DFT results

| Crystal | Space group | Functional | Result |
|---|---|---|---|
| Zn$_{2}$Hf$_{2}$GeO$_{8}$ | C2/m, #12 | DFT (PBEsol) | unit cell volume (Z = 2) 310.2 Å³; volume per atom 11.93 Å³ |
| Ge$_{11}$Sn | P3m1, #156 | r2SCAN+D3(BJ) | cell volume (Z = 1) 283.1 Å³; volume per atom 23.59 Å³ |
| In$_{2}$Al$_{2}$P$_{3}$Sb | R3m, #160 | PET-OMat-S (machine-learned potential) | unit-cell volume (hexagonal axes) 619.2 Å³; number of formula units Z 3 |
| Hf$_{3}$TaN | Pm$\bar{3}$m, #221 | r2SCAN meta-GGA | unit cell volume 87.54 Å³; number of atoms in the cell 5 |
| ordered BaSe$_{0.2}$S$_{0.6}$Te$_{0.2}$ | Cm, #8 | PET-OMAD-S (machine-learned potential) | unit-cell volume (20 atoms) 691.7 Å³ |
| Cd$_{2}$SbAs | Pca2$_{1}$, #29 | HSE06+D3 | unit cell volume 401.6 Å³; number of formula units Z 4 |
| Zn$_{4}$S$_{2}$SeTe | C2, #5 | Stillinger-Weber (force field) | cell volume 364.9 Å³; number of formula units Z 2 |
| Pb$_{3}$Hf$_{2}$ZrO$_{9}$ | P3m1, #156 | r2SCAN meta-GGA | unit-cell volume (Z = 1) 217.6 Å³; volume per atom 14.51 Å³ |
| ordered In$_{0.8}$Al$_{0.2}$P$_{0.4}$Sb$_{0.6}$ | Imm2, #44 | r2SCAN meta-GGA | volume of the conventional unit cell 598.4 Å³; number of atoms in the cell 20 |
| Ti$_{4}$Co$_{7}$Ge$_{6}$ | Im$\bar{3}$m, #229 | r2SCAN meta-GGA | volume of the conventional unit cell 437.2 Å³; number of formula units Z 2 |
| In$_{3}$N$_{2}$P | Cm, #8 | MS2 | unit-cell volume 446.4 Å³; number of formula units Z 4; volume per atom 18.60 Å³ |
| AgCu | P6$_{3}$/mmc, #194 | HSE06 hybrid DFT | unit cell volume 68.61 Å³; number of atoms in the cell 4 |
| K$_{4}$VBr$_{6}$ | Im$\bar{3}$m, #229 | r2SCAN+U+rVV10 | unit-cell volume 772.2 Å³; number of formula units Z 2; volume per atom 35.10 Å³ |
| Sc$_{2}$GaSn$_{3}$ | I4$_{1}$/amd, #141 | r2SCAN meta-GGA | unit cell volume (24 atoms) 529.9 Å³ |
| MgV$_{6}$Ge$_{6}$ | P6/mmm, #191 | DFT (PBE) | cell volume V (Z = 1) 201.1 Å³; volume per atom 15.47 Å³ |
| ThGeF$_{8}$ | Cm, #8 | r2SCAN+rVV10 | unit cell volume 594.0 Å³; number of atoms in the cell 40 |